tetragonal Al3PtSr (space group I4mm, No. 107) by r²SCAN with the coupling to phonons => γ (r2SCAN) 6.56 mJ/(mol K²)
hexagonal CuCaSi (space group P-6m2, No. 187) by r²SCAN with the coupling to phonons => γ (r2SCAN) 4.42 mJ/(mol K²)
tetragonal Pd2ThGe2 (space group I4/mmm, No. 139) by r²SCAN with the coupling to phonons => γ (r2SCAN) 7.34 mJ/(mol K²)
tetragonal RhLi4H4 (space group I4/m, No. 87) by r²SCAN with the coupling to phonons => γ (r2SCAN) 3.52 mJ/(mol K²)
trigonal Th2La (space group P-3m1, No. 164) by r²SCAN with the coupling to phonons => γ (r2SCAN) 23.23 mJ/(mol K²)
tetragonal ScYB4C4 (space group P4/m, No. 83) by r²SCAN with the coupling to phonons => γ (r2SCAN) 6.77 mJ/(mol K²)
hexagonal Sn3Ba (space group P6_3/mmc, No. 194) by r²SCAN with the coupling to phonons => γ (r2SCAN) 6.40 mJ/(mol K²)
hexagonal NbTi2N3 (space group P6_3/mmc, No. 194) by r²SCAN with the coupling to phonons => γ (r2SCAN) 7.13 mJ/(mol K²)